Simulation summary

Calculations on Sb₄Se₃ in R3̄m, no. 166 with r2SCAN+D3(BJ) yield a lowest optical phonon at the zone centre (negative if imaginary) of 15.70 cm⁻¹. With PET-OMat-S (machine-learned potential), we obtain for RuPtNi₂ in P4/mmm, no. 123 a lowest optical phonon at the zone centre (negative if imaginary) of 94.19 cm⁻¹. With DFT (r2SCAN), we obtain for SrSe in P63/mmc a lowest optical phonon at the zone centre (negative if imaginary) of 79.36 cm⁻¹, a mean lattice thermal conductivity at 300 K of 6.694 W/(m K), a lattice thermal conductivity across the c axis at 300 K of 6.862 W/(m K), a lattice thermal conductivity along the c axis at 300 K of 6.360 W/(m K) and a mean lattice thermal conductivity at 300 K with a single isotope of each element of 6.967 W/(m K). With DFT (r2SCAN), we obtain for Al₆P₂AsSb₃ in P3m1, no. 156 a lowest optical phonon at the zone centre (negative if imaginary) of 39.19 cm⁻¹, a mean lattice thermal conductivity at 300 K of 24.04 W/(m K), a lattice thermal conductivity across the c axis at 300 K of 29.67 W/(m K) and a mean lattice thermal conductivity at 300 K with a single isotope of each element of 24.33 W/(m K). Calculations on MgZn5CdS7 in Cm with hybrid DFT (HSE06) yield a lowest optical phonon at the zone centre (negative if imaginary) of 44.06 cm⁻¹. Calculations on Nb₂Ru in I4/mmm, no. 139 with DFT (LDA) yield a lowest optical phonon at the zone centre (negative if imaginary) of 147.1 cm⁻¹, a reflectance at 589 nm of 63.05 %, a refractive index at 589 nm of 4.470, an extinction coefficient at 589 nm of 4.297, a refractive index at 193 nm of 1.044 and an extinction coefficient at 193 nm of 3.017. Calculations on CuAgZnSiSTe₃ in P1, no. 1 (+1.6% biaxial strain in the (001) plane) with DFT-PBEsol yield a lowest optical phonon at the zone centre (negative if imaginary) of 41.63 cm⁻¹. Calculations on Hf2TiMnAl3 in P6mm (-2% uniaxial strain along [11-20]) with DFT-PBEsol yield a lowest optical phonon at the zone centre (negative if imaginary) of 114.9 cm⁻¹. Calculations on TaV2Ru in F-43m with PET-OMat-S (machine-learned potential) yield a lowest optical phonon at the zone centre (negative if imaginary) of 195.4 cm⁻¹. With DFT (r2SCAN), we obtain for Rb₂KInBr₄ in P2/m, no. 10 a lowest optical phonon at the zone centre (negative if imaginary) of 25.05 cm⁻¹, a mean electronic relative permittivity of 2.935 and a long-wavelength refractive index (mean over directions) of 1.713. With DFT (r2SCAN), we obtain for NaInSnF₆ in P312, no. 149 a lowest optical phonon at the zone centre (negative if imaginary) of 47.98 cm⁻¹. Calculations on Cu₂SiSeS₃ in P1, no. 1 with DFT-PBEsol yield a lowest optical phonon at the zone centre (negative if imaginary) of 84.42 cm⁻¹. Calculations on MgSbO2F in P21/m (+1% uniaxial strain along [001]) with r2SCAN+rVV10 yield a lowest optical phonon at the zone centre (negative if imaginary) of 89.92 cm⁻¹. Calculations on CsK2Au3Bi2 in R-3m with DFT-PBEsol yield a lowest optical phonon at the zone centre (negative if imaginary) of 29.01 cm⁻¹. Calculations on MgCdZnTe₃ in P6₃mc, no. 186 with DFT (r2SCAN) yield a lowest optical phonon at the zone centre (negative if imaginary) of 19.12 cm⁻¹, a mean lattice thermal conductivity at 300 K of 4.846 W/(m K), a lattice thermal conductivity across the c axis at 300 K of 5.463 W/(m K), a lattice thermal conductivity along the c axis at 300 K of 3.611 W/(m K) and a mean lattice thermal conductivity at 300 K with a single isotope of each element of 4.987 W/(m K). Calculations on Hf₃MoCN₃ in Pm3̄m, no. 221 with MACE-MPA-0 (machine-learned potential) yield a lowest optical phonon at the zone centre (negative if imaginary) of 59.00 cm⁻¹. Calculations on Hf₅S₃Se₅Te₂ in P3m1, no. 156 (+1.5% biaxial strain in the (0001) plane) with r2SCAN+D3(BJ) yield a lowest optical phonon at the zone centre (negative if imaginary) of 11.68 cm⁻¹. With DFT (r2SCAN), we obtain for CaPdGa₂Si in I4mm, no. 107 a lowest optical phonon at the zone centre (negative if imaginary) of 120.7 cm⁻¹. With PET-OMAD-S (machine-learned potential), we obtain for ScCdPt2In2 in P-4m2 a lowest optical phonon at the zone centre (negative if imaginary) of 68.65 cm⁻¹. With DFT (r2SCAN), we obtain for InAl₂NAs₂ in Imm2, no. 44 (-1.5% biaxial strain in the (100) plane) a lowest optical phonon at the zone centre (negative if imaginary) of 104.7 cm⁻¹. Calculations on ScTiPd₂ in P4/mmm, no. 123 with DFT-PBEsol yield a lowest optical phonon at the zone centre (negative if imaginary) of 89.14 cm⁻¹. Calculations on Ga₂Al₂P₃Sb in R3m, no. 160 (+2.25% shear strain between [0001] and [1-100]) with DFT-PBEsol yield a lowest optical phonon at the zone centre (negative if imaginary) of 45.02 cm⁻¹. Calculations on CaNi₂Cd in R3̄m, no. 166 (on the lattice of BaNi2Cd) with MACE-MPA-0 (machine-learned potential) yield a lowest optical phonon at the zone centre (negative if imaginary) of 52.32 cm⁻¹. With DFT (LDA), we obtain for CaAg₂In in Fm3̄m, no. 225 (at 1.5 GPa) a lowest optical phonon at the zone centre (negative if imaginary) of 83.19 cm⁻¹. Calculations on BeCd₄Se₅ in I4̄, no. 82 with PET-OMat-S+D3(BJ) (machine-learned potential) yield a lowest optical phonon at the zone centre (negative if imaginary) of 49.31 cm⁻¹, a mean lattice thermal conductivity at 300 K of 3.836 W/(m K), a lattice thermal conductivity across the c axis at 300 K of 3.891 W/(m K), a lattice thermal conductivity along the c axis at 300 K of 3.724 W/(m K) and a mean lattice thermal conductivity at 300 K with a single isotope of each element of 3.901 W/(m K). With DFT (r2SCAN), we obtain for ilmenite CdSnO3 in R-3 (+1.2% biaxial strain in the (10-10) plane) a lowest optical phonon at the zone centre (negative if imaginary) of 104.7 cm⁻¹, a mean electronic relative permittivity of 4.356 and a long-wavelength refractive index (mean over directions) of 2.087. Calculations on CoSn in P2₁/m, no. 11 with hybrid DFT (HSE06) yield a lowest optical phonon at the zone centre (negative if imaginary) of 96.09 cm⁻¹. With PET-OMat-S (machine-learned potential), we obtain for HfAuSn in F4̄3m, no. 216 a lowest optical phonon at the zone centre (negative if imaginary) of 117.5 cm⁻¹. With PET-MAD-S 1.6 (machine-learned potential), we obtain for Mg₂NiN₂ in C2/m, no. 12 (+3% biaxial strain in the (001) plane, other dimensions held) a lowest optical phonon at the zone centre (negative if imaginary) of 133.7 cm⁻¹. Calculations on Rb2ZrCl2I4 in C2/m (+0.5% biaxial strain in the (001) plane) with DFT (r2SCAN) yield a lowest optical phonon at the zone centre (negative if imaginary) of 10.03 cm⁻¹. With hybrid DFT (HSE06), we obtain for Pb₄CGe₃ in P4̄m2, no. 115 (+3% biaxial strain in the (001) plane, other dimensions held) a lowest optical phonon at the zone centre (negative if imaginary) of 32.67 cm⁻¹. With DFT-PBEsol, we obtain for Ta₂Nb₃TiC₆ in P3m1, no. 156 a lowest optical phonon at the zone centre (negative if imaginary) of 91.44 cm⁻¹, a resistivity from phonons at 300 K (in the basal plane) of 19.53 μΩ cm, a resistivity from phonons at 300 K (along c) of 20.11 μΩ cm, an electron-phonon coupling constant λ of 0.694 and an electrons' mean free path at 300 K of 4.468 nm.